At the r²SCAN level, Zr4AlGeC2 (space group P-6m2) shows an unscreened plasma energy of the conduction electrons of 3.91 eV, a lowest principal unscreened plasma frequency of 2.93 eV, a first (lowest) plasmon energy of 17.81 eV, a solar absorptance of an opaque sample of 47 %, a VLT (10 nm film) of 30 % and a width of the hyperbolic region of 0.00 eV. According to r2SCAN+rVV10, Ba2PdAgSb2 (space group P-6m2) has an unscreened plasma energy of the conduction electrons of 3.10 eV, a lowest principal unscreened plasma frequency of 0.22 eV, a first (lowest) plasmon energy of 11.13 eV, a solar absorptance of an opaque sample of 60 %, a VLT (10 nm film) of 42 % and a width of the hyperbolic region of 0.26 eV. According to r²SCAN, C14 Mo2Co3Si has an unscreened plasma energy of the conduction electrons of 2.82 eV, a first (lowest) plasmon energy of 23.73 eV, a solar absorptance of an opaque sample of 37 %, a VLT (10 nm film) of 12 % and a mean imaginary part of the interband dielectric function from 800 to 2500 nm of 53.